Calculated properties

Fr2O4Pu (I4/mmm) by r²SCAN+U => average QTAIM charge of Fr 0.87 e, average QTAIM charge of Pu 2.67 e, average QTAIM charge of O -1.10 e
AlPt2Sc3 (C2/m), Al-site Ga (Ga(Al)), 1 in every 6 substituted by DFT (PBEsol) => energy of substitution -0.27 eV
CaCl6Rb2V (Fm-3m) by hybrid DFT (HSE06) => calculated minimum vertical gap between the valence and conduction bands 4.27 eV
Ag2Cu3Mo3 (Amm2) by DFT (PBEsol) => mean density of states in a window of roughly ±0.2 eV centred on EF 0.564 states/eV per atom, Voigt–Reuss–Hill shear modulus 30.90 GPa, Young's modulus (Voigt–Reuss–Hill average) 87.16 GPa, Hill-averaged Poisson ratio 0.411, polycrystalline longitudinal sound velocity 4.528 km s⁻¹, vt (polycrystal) 1.763 km s⁻¹
Mg6NiPd5 (Cmmm) by DFT (r2SCAN) => enthalpy of formation -0.61 eV per atom
CrPt9Ti2 (P4/mmm), (110) plane strained biaxially by -3% by DFT (PBEsol) => mean density of states in a window of roughly ±0.4 eV centred on EF 0.675 states/eV per atom, spin polarization near EF 45.26 %, highest spin moment of any atom 2.961 Bohr magnetons, E_strain 40.43 meV/atom, average in-plane stress (σxx + σyy)/2 (tensile > 0) -14.62 GPa
Cd2MgS3 (P3m1), (0001) plane strained biaxially by -3%, remaining dimensions unchanged by r²SCAN+D3(BJ)-ATM => direction-averaged optical dielectric constant 4.816, n_avg (long-wavelength limit, mean over directions) 2.194, refractive index difference ne − no 0.023
ordered W0.1Mo0.9 (P4/mmm) by DFT (r2SCAN) => real part of the dielectric function at 633 nm 3.7, optical dielectric constant (imaginary part, 633 nm) 31
Sn3Ge (P-4m2) by DFT (r2SCAN) => average phonon frequency 134 cm-1, Debye temperature θD from the average phonon frequency 258 K, largest frequency gap in the phonon band structure 0 cm-1, zero-point vibrational energy (ZPVE) 25.0 meV/atom, specific isochoric heat capacity cv at T = 298 K 0.223 J g⁻¹ K⁻¹
(001)-oriented CdHg2O6Se surface (P-1), film thickness 13.9 Å by hybrid DFT (HSE06) => calculated Eg 2.77 eV
CuKNd2S4 (Cmcm) by DFT (r2SCAN) => electronic part of the relative permittivity at the r²SCAN level 5.87
Cs2HfS3 (Cmcm) by r²SCAN+rVV10 => vibrational free energy at 50 K 26 meV/atom, vibrational free energy at 100 K 19 meV/atom, vibrational free energy at 200 K -8 meV/atom, vibrational free energy at 298 K -46 meV/atom, vibrational free energy at 600 K -206 meV/atom, vibrational free energy at 1000 K -476 meV/atom
Fe4GaSc (F-43m) by DFT (r2SCAN) => elastic stiffness C11 148 GPa, elastic stiffness C12 69.6 GPa, elastic stiffness C44 79.5 GPa
ordered VMn2Ge0.5Si0.5 (P4/mmm) by DFT (PBEsol) => a-axis length 4.064 angstrom, c 5.484 angstrom, ρ 7.742 g/cm3, average nearest-neighbor distance 2.449 angstrom
SnTe2 (P63mc) by r²SCAN+rVV10 => volume-normalized absorption cross section of a small nanosphere in water (400–700 nm) 15 μm²/μm³, volume-normalized absorption cross section of a small nanosphere in water (700–1350 nm) 4.5 μm²/μm³
KO12P3U2 (R-3c) by r²SCAN+U shifted to the HSE06 gap => static refractive index n(0) 1.63, high-frequency dielectric constant ε∞ 2.64, refractive index at 589 nm 1.65, long-wavelength birefringence 0.019, birefringence at a wavelength of 589 nm 0.020, V-number 45